At the GW (G0W0@r2SCAN) level, Sr4Bi2O in I4mm shows a computed minimum vertical gap between the valence and conduction bands of 2.03 eV, a QP weight at the VBM of 0.78, a Z factor at the conduction band edge of 0.78, a computed E$_g$^SOC of 1.41 eV and a computed minimum vertical band gap in the presence of SOC of 1.52 eV. At the r2SCAN+rVV10 level, BaGaAlSe$_4$ in P4/nbm shows a high-frequency edge of the phonon DOS of 411 cm⁻¹, a highest longitudinal-optic mode frequency at the Brillouin zone centre of 411 cm⁻¹, an average phonon wavenumber of 163 cm⁻¹, a Θ$_D$ from the first moment of the phonon DOS of 312 K, a widest gap in the phonon density of states of 62 cm⁻¹ and an energy of zero-point lattice vibrations of 30.3 meV per atom. At the HSE06 level, CrAg$_3$Se$_4$ in P$\bar{4}$3m (remark: doubtful: the cell isn't fully relaxed) shows an enthalpy of formation of -0.18 eV atom⁻¹. At the r2SCAN level, HfMn$_2$Pd$_9$ in P4/mmm shows a DOS at E$_F$ with SOC of 0.58 per eV per atom. At the HSE06 level, Pb3Sn3SSe5 in P3m1 shows an electron effective mass of 0.18 m_e. At the r2SCAN+U level, BiVO(PO$_4$) in P$\bar{1}$ shows a P a-axis RMS displacement at 298 K of 0.076 angstrom, an rms displacement u$_{rms}$ of P along [010] at T = 298 K of 0.070 angstrom, a root-mean-square displacement of phosphorus along the c axis at 298 K of 0.068 angstrom, an O a-axis RMS displacement at 298 K of 0.093 angstrom, an rms displacement u$_{rms}$ of O along [010] at T = 298 K of 0.093 angstrom and a root-mean-square displacement of oxygen along the c axis at 298 K of 0.089 angstrom. According to PBEsol+DMFT, Ti$_2$Sn in P6$_3$/mmc has a largest persistent d-electron local moment in the paramagnet of 0.233 μB, a largest unscreened (instantaneous) d-shell local moment of 1.693 μB and a quasiparticle mass enhancement factor m*/m$_b$ of 1.267. According to r2SCAN, Sc2AsS in R-3m has a total magnetic moment per atom of 0.00 μB/atom. According to r2SCAN, Cu2Sb-type MnAlGe in P4/nmm has a magnetization of 0.62 T and a Fermi-level spin polarization of 45 %. In the lab, MnAlGe (P4/nmm) shows a saturation magnetisation of 0.36 T. At the r2SCAN level, CaMgW$_2$O$_8$ in I$\bar{4}$ shows a highest Γ-point phonon frequency of the simulation cell of 919.6 cm⁻¹. According to r2SCAN+rVV10, a neutral nickel-on-zinc antisite (NiZn) (site 3 of 3) in Ni$_4$AuZn$_3$ in Pmma (32-atom cell) has a density of states within about 0.4 eV of the Fermi energy of 0.723 states/eV per atom. At the r2SCAN level, Ba2PdPtIn4 in Amm2 shows an ω$_p$ (E ∥ a) of 3.9 eV, an ω$_p$ (E ∥ b) of 3.8 eV and a plasma frequency ω$_p$ along c of 3.5 eV.